When CeRhGe3 in I4mm is calculated with r²SCAN, the plasma energy ħω_p is 2.97 eV, the √⟨v_F²⟩ is 4.46 ×10⁵ m/s, the electrical resistivity times electron MFP is 26.5 ×10⁻¹⁶ Ω m², the smallest principal plasma frequency is 2.77 eV, the plasma frequency along the direction where it is highest is 3.34 eV and the ρλ product along the best axis is 21.1 ×10⁻¹⁶ Ω m².
When Ca₂N₃Np in C2/m is calculated with r²SCAN, the plasma energy ħω_p is 0.45 eV, the √⟨v_F²⟩ is 1.13 ×10⁵ m/s, the electrical resistivity times electron MFP is 287 ×10⁻¹⁶ Ω m², the smallest principal plasma frequency is 0.24 eV, the plasma frequency along the direction where it is highest is 0.52 eV and the ρλ product along the best axis is 210 ×10⁻¹⁶ Ω m².